ZrFeCo4 in F-43m, cubic; PET-OMat-S (machine-learned potential); energy of formation -0.2 eV/atom
TiSn2Pt2Te10 in P3m1, trigonal; PET-OMAD-S (machine-learned potential) (remark: doubtful: it includes the strain energy of another functional's geometry); energy of formation -0.3 eV/atom
Ti2AlC in R-3m; r2SCAN meta-GGA; energy of formation -0.8 eV/atom
Al0.75Zr0.25B2 in P6/mmm, hexagonal, random solid solution; r2SCAN meta-GGA; energy of formation -0.2 eV/atom